{"formula": "CrFeRhGe", "sg": "F-43m", "xc": "WC", "remark": "other calculations of this phase find no net moment", "magnetic moment [μB per formula unit]": 3.01}
{"formula": "C15 SrIr₂", "xc": "DFT (r2SCAN)", "magnetic moment [μB per formula unit]": 0.5}
{"formula": "LiErNiSn", "sg": "F-43m", "xc": "DFT (PBEsol)", "remark": "another spin order may be lower", "magnetic moment [μB per formula unit]": 2.83}
{"formula": "cubic OsTeSe", "sg": "P2₁3", "xc": "DFT (r2SCAN)", "magnetic moment [μB per formula unit]": 0.00}
{"formula": "hexagonal La₂In₃N₅", "sg": "P6₃/mmc", "xc": "DFT (r2SCAN)", "magnetic moment [μB per formula unit]": 0.00}
{"formula": "hexagonal VN", "sg": "P6₃/mmc", "xc": "DFT (PBE)", "magnetic moment [μB per formula unit]": 0.00}
{"formula": "orthorhombic GdPt", "sg": "Pnma", "xc": "DFT (PBEsol)", "remark": "in its own antiferromagnetic order", "magnetic moment [μB per formula unit]": 0.00}
{"formula": "tetragonal HgBeS₂", "sg": "I4̄2d", "xc": "DFT (r2SCAN)", "magnetic moment [μB per formula unit]": 0.00}
{"formula": "orthorhombic Ba₃ZnO₄", "sg": "Pnma", "xc": "DFT (r2SCAN)", "magnetic moment [μB per formula unit]": 0.00}
{"formula": "tetragonal HgCoBr₄", "sg": "P4̄2c", "xc": "r2SCAN+U+rVV10", "magnetic moment [μB per formula unit]": 3.0}
{"formula": "tetragonal NbMnCo₃Cu₃", "sg": "P4̄m2", "xc": "DFT (PBEsol)", "remark": "another spin order may be lower", "magnetic moment [μB per formula unit]": 5.00}
{"formula": "trigonal NiTi₃S₆", "sg": "P3̄1c", "xc": "DFT (r2SCAN)", "magnetic moment [μB per formula unit]": 0.28}
{"formula": "cubic Y₄Rh₇As₆", "sg": "Im3̄m", "xc": "DFT (r2SCAN)", "magnetic moment [μB per formula unit]": 0.00}
{"formula": "monoclinic CsCu₂VTe₄", "sg": "C2", "xc": "r2SCAN+rVV10", "magnetic moment [μB per formula unit]": 0.00}
{"formula": "tetragonal Ba₂RuNbO₆", "sg": "I4/mmm", "xc": "hybrid DFT (HSE06)", "remark": "another spin order may be lower", "magnetic moment [μB per formula unit]": 1.0}
{"formula": "tetragonal Mn₂FeZn", "sg": "P4/mmm", "xc": "TASK", "magnetic moment [μB per formula unit]": 9.25}